First-principles data

Within HISS+SOC, InAlP₂ (space group I-42d) ((001) plane strained biaxially by +1.5%) is found to have a lowest Γ-point phonon frequency excluding acoustic modes (imaginary reported as negative) of 94.42 cm^-1.